DFT results

Formula; Space group; Case; Theory; Remark; Result
ZrPdCuSn; F-43m; -; HSE; -; mean atomic volume 17.2 Å³ per atom
CaMg2Pt2; I4/mmm; -; r²SCAN; -; "mean Bader charge on calcium atoms 1.46 e; mean Bader charge on magnesium atoms 1.53 e; mean Bader charge on platinum atoms -2.26 e"
cubic LaSe(100) contact to tetragonal BPO4(100); -; -; r2SCAN+rVV10 with HSE06 band edges; this method failed a lab check: a barrier's change between two metals on one substrate; "n-type Schottky barrier height 2.80 eV; p-type Schottky barrier height 6.84 eV"
C12H14O16Zn3(001) surface; P-1, triclinic; HO-terminated, with O beneath, from the bulk band edges; r2SCAN+rVV10; -; conduction band minimum below the vacuum level 1.93 eV
C12H18MoN4O4; Cc; -; r2SCAN+rVV10; -; "E_hull 192 meV per atom; E_coh 4.70 eV atom⁻¹; D_calc 1.72 g/cm3"
K2TlCuBr4; Cmcm, orthorhombic; -; r2SCAN+rVV10; -; "zz component of the Cu electric-field-gradient tensor in its principal axis system -0.99 ×10²¹ V/m²; Cu quadrupolar asymmetry parameter ηQ 0.20; magnitude of e²qQ/h at the Cu site 5.28 MHz; frequency of the uppermost Cu NQR line 2.66 MHz"
Ca3Mg4Zn4; Immm, orthorhombic; -; r²SCAN; -; B0 39 GPa
La2Cu4Al3Sn; P-4m2, tetragonal; -; r²SCAN; -; "ε2^inter(0.5 eV) 59; ε2^inter(0.75 eV) 36; ε2^inter(1 eV) 23; ε2^inter(1.25 eV) 19; ε2^inter(1.5 eV) 18; ε2^inter(2 eV) 16"
La2BiSb; R-3m, rhombohedral; -; r2SCAN+rVV10; -; "solar absorptance of an opaque sample 61 %; daylight transmittance of a 10 nm film 38 %; spectral extent of optical hyperbolicity 0.00 eV; interband ε2 averaged over 800–2500 nm 11"
Sr2CaInO; P4/mmm, tetragonal; -; HSE12s; -; lowest optical-branch frequency at the BZ center (negative for an imaginary mode) 71.94 1/cm
La2GeI2; R-3m, rhombohedral; temperature: 300; r2SCAN+D4; -; "lattice thermal conductivity along the most conductive direction at 300 K (BTE, r2SCAN) 4.66 W/(m K); average lattice thermal conductivity κL at 300 K without isotope scattering (Boltzmann transport equation, r2SCAN) 3.33 W/(m K); 4ph scattering rate Γ_4ph normalised by the total rate for heat-carrying modes at 300 K (BTE with r2SCAN force constants) 10.0 %; thermal-conductivity-weighted median phonon mean free path at 300 K from r2SCAN BTE calculations 39.3 nm; BTE-calculated LTC along the a axis at 300 K using r2SCAN 4.66 W/(m K); component of the lattice thermal conductivity tensor along b at 300 K (DFT-r2SCAN, BTE) 4.66 W/(m K)"
PtLi2In; P4/mmm, tetragonal; at the lattice parameters of PtAu2In; r²SCAN; -; "phonon-limited basal-plane resistivity at 300 K 13.64 micro-ohm cm; 300 K lattice-scattering resistivity along c 23.64 micro-ohm cm; electron-phonon coupling parameter 0.589; electronic mean free path ℓ at 300 K 7.447 nm"
wurtzite-stannite Cu2CdSiSe4; -; -; HSE; -; E_f -0.53 eV atom⁻¹
MgBeSi2P4; I-4; Mg vacancy; DD-RSH-CAM; further charges may be stable; "charge-state transition level (+3/+4) referenced to the VBM 0.36 eV; charge-state transition level (+3/+4) under the CBM 1.73 eV; charge-state transition level (+2/+3) referenced to the VBM 0.44 eV; charge-state transition level (+2/+3) under the CBM 1.65 eV; charge-state transition level (0/+2) referenced to the VBM 0.81 eV; charge-state transition level (0/+2) under the CBM 1.28 eV"
HoTm; P4/mmm, tetragonal; -; r²SCAN; 4f levels left out; theoretical band-gap energy 0.00 eV
RbLaHgSe3; Cmcm, orthorhombic; -; r2SCAN+rVV10; -; "Rb 4p electron count per atom (filled states) 6.0; mean energy of the filled rubidium 4p states measured from the valence band edge -10.31 eV; La 5d electron count per atom (filled states) 1.8; La 4f electron count per atom (filled states) 0.2; mean energy of the filled lanthanum 4f states measured from the valence band edge -0.75 eV; Hg 5d electron count per atom (filled states) 9.9"